Compound  Symmetry  Theory  Result
G-phase Ti6Co7Al16  -  DFT-r2SCAN  average QTAIM atomic volume of Ti 12.2 Å3; average QTAIM atomic volume of Co 27.0 Å3; average QTAIM atomic volume of Al 8.5 Å3
NbRu4Sn3  I4/mmm  DFT-r2SCAN  average QTAIM atomic volume of Nb 13.0 Å3; average QTAIM atomic volume of Ru 17.6 Å3; average QTAIM atomic volume of Sn 15.6 Å3
orthorhombic ZrZnIn  Cmmm  DFT-r2SCAN  average QTAIM atomic volume of Zr 16.9 Å3; average QTAIM atomic volume of Zn 18.1 Å3; average QTAIM atomic volume of In 23.7 Å3
Sr3Ag4Al2  C2/m  DFT-r2SCAN  average QTAIM atomic volume of Sr 20.7 Å3; average QTAIM atomic volume of Ag 33.0 Å3; average QTAIM atomic volume of Al 20.1 Å3
rhombohedral Ca2MgNi16  R3m  DFT-r2SCAN  average QTAIM atomic volume of Ca 12.2 Å3; average QTAIM atomic volume of Mg 5.1 Å3; average QTAIM atomic volume of Ni 13.1 Å3
triclinic C5H15Cl2NPW  P-1  r2SCAN+rVV10  average QTAIM atomic volume of N 13.2 Å3; average QTAIM atomic volume of H 6.7 Å3; average QTAIM atomic volume of W 16.4 Å3; average QTAIM atomic volume of C 11.3 Å3; average QTAIM atomic volume of P 10.3 Å3; average QTAIM atomic volume of Cl 30.9 Å3
Sr3AsN  Pm-3m  r2SCAN+rVV10  average QTAIM atomic volume of Sr 20.1 Å3; average QTAIM atomic volume of As 50.1 Å3; average QTAIM atomic volume of N 19.5 Å3
NbW5Mo6  Immm  DFT-r2SCAN  average QTAIM atomic volume of Nb 13.8 Å3; average QTAIM atomic volume of W 16.8 Å3; average QTAIM atomic volume of Mo 15.5 Å3
monoclinic C24H12Cl4FeO10S8  C2/m  r2SCAN+rVV10  average QTAIM atomic volume of Fe 8.3 Å3; average QTAIM atomic volume of H 3.7 Å3; average QTAIM atomic volume of C 9.3 Å3; average QTAIM atomic volume of O 15.6 Å3; average QTAIM atomic volume of S 24.1 Å3; average QTAIM atomic volume of Cl 29.5 Å3
tetragonal CaUPd6  P4/mmm  DFT-r2SCAN  average QTAIM atomic volume of Ca 11.7 Å3; average QTAIM atomic volume of U 17.5 Å3; average QTAIM atomic volume of Pd 18.2 Å3
monoclinic Rb2CePmSe4  P2/m  r2SCAN+rVV10  average QTAIM atomic volume of Rb 28.7 Å3; average QTAIM atomic volume of Ce 21.5 Å3; average QTAIM atomic volume of Pm 19.7 Å3; average QTAIM atomic volume of Se 40.0 Å3
Cs2HfIBr5  I4mm  r2SCAN+rVV10  average QTAIM atomic volume of Cs 38.0 Å3; average QTAIM atomic volume of Hf 12.6 Å3; average QTAIM atomic volume of I 45.5 Å3; average QTAIM atomic volume of Br 38.5 Å3
triclinic C10H22O4SeSn2  P-1  r2SCAN+rVV10  average QTAIM atomic volume of Sn 15.9 Å3; average QTAIM atomic volume of H 6.8 Å3; average QTAIM atomic volume of C 10.8 Å3; average QTAIM atomic volume of O 16.0 Å3; average QTAIM atomic volume of Se 28.6 Å3